Calculations on Fe5PdNi6 (space group Cmmm) with LDA yield a net moment of 17.22 μB/formula unit.

With r2SCAN, we obtain for Ti3BeB5 (space group Cmcm) (remark: the magnetic order is undecided) a net moment of 0.58 μB/formula unit.